Calculated properties

Compound; Symmetry; System; Theory; Remark; Result
monoclinic ZrTiMoO6; Pc; -; hybrid DFT (HSE06); -; "ε_∞ 5.84; index of refraction (n) 2.42; optical birefringence 0.133; sub-gap reflectivity R 0.172; electronic contribution to the polarizability 15.4 Å³ per formula unit"
V5CrPd2; P-4m2; -; SevenNet-l3i5 (machine-learned potential); -; volume 13.8 Å3/atom
Ca12Ag6Ga; Im-3; -; DFT (r2SCAN); -; "Bader partial charge averaged over Ca sites 1.20 e; Bader partial charge averaged over Ag sites -1.80 e; Bader partial charge averaged over Ga sites -3.08 e"
orthorhombic Ti3NiPd2Ge3; Amm2; +1.5% uniaxial strain along [100]; DFT (r2SCAN); without LO-TO splitting; top zone-centre optical mode 280 1/cm
monoclinic Rb4AgI2Br; P2/m; -; r2SCAN+rVV10; -; "hull distance 83 meV per atom; atomisation energy per atom 2.63 eV per atom; density ρ 3.57 g/cc; formation energy with SOC -1.260 eV per atom"
cubic PbHg3F8; Pm-3m; -; DFT (r2SCAN); -; "electron density-of-states effective mass 2.3 m_e; effective density of states in the conduction band at room temperature 8.9e+19 cm⁻³; gap to the next-higher conduction band 2.03 eV; hole effective mass m_p* 2.8 m_e; m*_DOS,h 2.6 m_e; hole effective density of states (Nv) at room temperature 1.1e+20 cm⁻³"
tetragonal Be2ZnSe2Te; I-4m2; -; DFT (PBEsol); -; "G_Hill 39.35 GPa; E_VRH 98.85 GPa; elastic stiffness constant C11 127.1 GPa; elastic stiffness constant C12 25.18 GPa; elastic stiffness constant C13 49.54 GPa"
monoclinic Ba3Au2Sn4; C2/m; -; DFT (r2SCAN); -; "L* value 71; a* value 1; b* (CIELAB color) 3; chroma in the CIE L*a*b* colour space 4"
triclinic RbSbS2; P-1; -; DFT-LDA; -; "calculated largest eigenvalue gap in the neighborhood of the Fermi level 1.518 eV; calculated E_LUMO − E_HOMO 1.518 eV"
tetragonal VZrTa2Ge2; I4mm; -; PET-MAD-S 1.6 (machine-learned potential); -; min. optical phonon freq. at Γ (imag. as negative) 101.9 1/cm
tetragonal SrRhGa3; I4mm; -; DFT (r2SCAN); -; "volume-normalized absorption cross section of a small nanosphere in water (400–700 nm) 27 μm²/μm³; volume-normalized absorption cross section of a small nanosphere in water (700–1350 nm) 3.3 μm²/μm³"
Pd5SbAs; P4/mmm; (100) surface, ending in Pd3As over Pd2Sb and, on the other side, ending in Pd2Sb over Pd3As; DFT (r2SCAN); -; "γ_avg 1.04 J/m2; mean tensile surface stress τ (in-plane average) 0.8 N/m"
RbZnScF6; Imma; -; DFT (r2SCAN); -; "electron density-of-states effective mass 0.58 m_e; effective density of states in the conduction band at room temperature 1.1e+19 cm⁻³; gap to the next-higher conduction band 0.29 eV; hole effective mass m_p* 3.6 m_e; m*_DOS,h 6.8 m_e; hole effective density of states (Nv) at room temperature 4.4e+20 cm⁻³"
monoclinic GaAlS3; P21/m; -; r2SCAN+rVV10; -; "hole band mass in a direction inclined at 7° to [100] 0.47 m_e; m_h at 7° to the (001) plane normal 3.3 m_e; hole effective mass along b 5.5 m_e"
monoclinic Ba8Rh2Pd; C2/m; -; DFT (r2SCAN); -; "per-atom electron population of the occupied Ba(5p) states 6.0; occupied Ba 5p band center relative to the Fermi level -14.11 eV; per-atom electron population of the occupied Rh(4d) states 9.1; occupied Rh 4d band center relative to the Fermi level -1.73 eV; per-atom electron population of the occupied Pd(4d) states 9.7; occupied Pd 4d band center relative to the Fermi level -2.62 eV"
β-Al0.25In0.25Ga1.5O3/β-AlIn0.5Ga0.5O3 on β-Ga2O3(001); -; -; a dielectric-dependent hybrid + SOC; this method failed a lab check: barrier for holes; valence band discontinuity ΔE_v (positive if higher in β-Al0.25In0.25Ga1.5O3) -0.0336 eV